Computed values

HfMnGe in No. 139 was studied in r2SCAN + spin-orbit coupling, where its MAE density equals 2.80 MJ/m³ and its E_MCA equals 0.88 meV per magnetic atom.
LaGaSe2 in No. 8 (600 K) was studied in r2SCAN+rVV10, where its κ_L ∥ a (within one 100 nm grain) equals 0.93 W/(m K), its phonon thermal conductivity in the b direction inside one 100 nm grain equals 1.1 W/(m K) and its grain-interior phonon thermal conductivity parallel to c at 100 nm grain size equals 1.0 W/(m K).
WTiSe3Te in No. 156 was studied in rVV10, where its lowest zone-centre optic mode frequency (negative when imaginary) equals 13.02 cm⁻¹.
The (201) surface of HfNb2Sn in P42/mmc was studied in GGA-PBEsol, where its surface energy per unit area equals 1.95 J/m^2.
La3ScMg4 in No. 123 was studied in r²SCAN, where its plasma frequency equals 2.43 eV, its r.m.s. Fermi speed equals 2.91 ×10⁵ m/s, its electrical resistivity times electron MFP equals 27.9 ×10⁻¹⁶ Ω m², its smallest principal plasma frequency equals 1.74 eV, its maximum plasma frequency equals 2.71 eV and its resistivity–mean free path product along the best axis equals 22.3 ×10⁻¹⁶ Ω m².
KGaBr6 in No. 1 was studied in GGA-PBEsol, where its theoretical E_gap equals 2.19 eV.
Within PET-OMat-S (machine-learned potential), the (10-11) surface of Ag2Cu3 in R-3m (9.4 Å film) is found to have a surface energy per unit area of 0.99 J/m^2.
the CaGeN2(110)/Ge(111) interface, fit 2 was studied in r2SCAN+rVV10, where its interface separation energy equals 1.69 J/m^2, its closest atomic contact across the interface equals 1.92 Å and its dipole potential step across the interface equals -1.66 eV.
Sc8SiTe4Se3 in No. 166 was studied in r²SCAN, where its 400–700 nm absorption cross section per volume of a sphere in water in the small-particle limit equals 18 μm²/μm³ and its 700–1350 nm absorption cross section per volume of a sphere in water in the small-particle limit equals 12 μm²/μm³.
Mg2Pd3Ga2 in No. 12 was studied in r²SCAN, where its C44 equals 6.4 GPa, its C55 equals 9.3 GPa, its C66 equals 48.1 GPa, its C15 equals -4.4 GPa, its C25 equals 3.2 GPa and its C35 equals 1.1 GPa.
Cs3LuAs2 in Ibam was studied in r2SCAN+rVV10, where its As quadrupolar coupling magnitude equals 35.9 MHz and its highest As NQR frequency equals 18.0 MHz.
Within r²SCAN, La4Mg3Ni in No. 123 is found to have an EFG tensor eigenvalue V_zz for Ni of -1.51 ×10²¹ V/m², a Ni quadrupolar asymmetry parameter η_Q of 0.00, a Ni quadrupolar coupling magnitude of 5.90 MHz and a highest Ni NQR frequency of 2.95 MHz.
Within r2SCAN+rVV10, C3H10HgI3N in No. 14 is found to have an EFG tensor eigenvalue V_zz for N of -1.32 ×10²¹ V/m², a N quadrupolar asymmetry parameter η_Q of 0.13, a N quadrupolar coupling magnitude of 0.652 MHz and a highest N NQR frequency of 0.510 MHz.
melt-quenched amorphous Si0.61Mg0.39O1.61 was studied in r2SCAN+rVV10 (remark: a learned potential made the glass), where its mean Born effective charge (BEC) on magnesium atoms equals 2.02 e, its mean Born effective charge (BEC) on oxygen atoms equals -1.67 e and its mean Born effective charge (BEC) on silicon atoms equals 3.11 e.
CdI2-type SiS2 in No. 164 (+4.5% shear deformation between [0001] and [11-20]) was studied in r2SCAN+D3(BJ) (remark: doubtful), where its reciprocal of the direction-averaged inverse hole effective mass equals 0.588 m_0.
Within r²SCAN, Y2Cu3Sn6 in I4mm is found to have a 400–700 nm absorption cross section per volume of a sphere in water in the small-particle limit of 14 μm²/μm³ and a 700–1350 nm absorption cross section per volume of a sphere in water in the small-particle limit of 4.6 μm²/μm³.